Task: estimate the r2SCAN result for tetragonal AlMnCr₂ (P4mm, No. 99).
Answer: permittivity at 633 nm (ε1) 8.6 and permittivity at 633 nm (ε2) 20

Q: What does r2SCAN give for CaPd3Zn2 (P6/mmm)?
A: The permittivity at 633 nm (ε1) is -5.4 and the permittivity at 633 nm (ε2) is 19.

Q: What does r2SCAN give for the (110) surface of orthorhombic Cu₂AsS₃ (Cmc2₁, No. 36)?
A: The surface energy is 0.16 J/m2.

Q: What does HSE06 give for monoclinic CdZn₂BeTe₄ (Pm, No. 6)?
A: The lowest optical phonon at the zone centre (negative if imaginary) is 44.12 cm⁻¹.

Task: estimate the r2SCAN result for Hf3Rh4Si4 (Immm).
Answer: calculated band gap with spin-orbit coupling 0.00 eV

Q: What does PBEsol give for rhombohedral Ga₄B₃N₇ (R3m, No. 160)?
A: The hole mass (harmonic mean over directions) is 0.572 m_e.

Task: estimate the HSE06 result for monoclinic SnLaTe₃ (C2/m, No. 12).
Answer: calculated band gap 0.37 eV

Task: estimate the r2SCAN result for triclinic Ta₄CuPr₈Li₃O₂₄ (P1̄, No. 2) (remark: 4f moments left out).
Answer: magnetic moment 0.00 μB/atom

Task: estimate the r2SCAN+U+rVV10 result for monoclinic Fe₂CoBr₈ (C2/m, No. 12).
Answer: electron effective mass 17.00 m_e

Task: estimate the GW (G0W0 from r2SCAN) result for tetragonal LaOF.
Answer: quasiparticle weight at valence top 0.77 and quasiparticle weight at conduction bottom 0.82

Q: What does r2SCAN+rVV10 give for monoclinic C₄H₄CaO₆ (C2/c, No. 15)?
A: The distance to the next valence band is 0.05 eV.

Q: What does r2SCAN give for NaBa2ReN4 (P21/m)?
A: The shear modulus is 24.7 GPa, the Young's modulus is 64.9 GPa, the Poisson ratio is 0.32, the density is 6.13 g/cm³, the hydrostatic bulk modulus is 52.7 GPa and the universal anisotropy index is 2.1.

Task: estimate the PET-OMat-S (machine-learned potential) result for NiCo4Pd (P2/m).
Answer: bulk modulus 186 GPa

Q: What does r2SCAN give for tetragonal VNa₃S₄ (P4̄2₁c, No. 114)?
A: The electron mass (in the ab plane) is 3.2 m_e and the electron mass (along c) is 5.5 m_e.

Task: estimate the r2SCAN result for monoclinic FeMn₃B₁₆ (P2/m, No. 10).
Answer: formation energy -0.20 eV/atom

Q: What does r2SCAN give for Na2Hg(CO3)2 (R-3)?
A: The field gradient Vzz (Na) is -0.19 ×10²¹ V/m², the field gradient's asymmetry (Na) is 0.00, the quadrupole coupling size (Na) is 0.477 MHz, the highest NQR line (Na) is 0.238 MHz and the field gradient's asymmetry (C) is 0.00.

Task: estimate the r2SCAN+rVV10 with HSE06 band edges result for ScPdSb(110) with a PtP₂(110) overlayer.
Answer: valence offset (film less substrate) -0.84 eV and conduction offset (film less substrate) 0.52 eV

Task: estimate the WC result for rhombohedral LaK₂RbBr₆ (R3, No. 146).
Answer: lowest optical phonon at the zone centre (negative if imaginary) 34.60 cm⁻¹

Q: What does r2SCAN give for rhombohedral Ga₃ZnSc₄ (R3̄m, No. 166)?
A: The resistivity times mean free path along worst axis is 23.4 ×10⁻¹⁶ Ω m².

Q: What does r2SCAN+rVV10 give for orthorhombic Ca₅Te₄Se (Immm, No. 71)?
A: The nearest neighbours (Ca–Se) is 3.01 Å and the nearest neighbours (Ca–Te) is 3.12 Å.

Task: estimate the r2SCAN result for monoclinic Ta₃YO₉ (P2₁/m, No. 11).
Answer: bulk modulus 149 GPa

Task: estimate the r2SCAN+rVV10 result for monoclinic Bi₃LaTe₆ (P2₁/m, No. 11).
Answer: density 7.14 g/cm³, energy above competing phases 27 meV/atom and cohesive energy 3.34 eV/atom

Task: estimate the r2SCAN result for rhombohedral GaZn₂Ca₄ (R3̄m, No. 166).
Answer: quadrupole coupling size (Ga) 0.593 MHz and highest NQR line (Ga) 0.297 MHz

Q: What does r2SCAN give for tetragonal UAsS (P4/nmm, No. 129)?
A: The field gradient Vzz (As) is -27.4 ×10²¹ V/m², the field gradient's asymmetry (As) is 0.00, the quadrupole coupling size (As) is 206 MHz, the highest NQR line (As) is 103 MHz, the field gradient Vzz (S) is -1.64 ×10²¹ V/m² and the field gradient's asymmetry (S) is 0.00.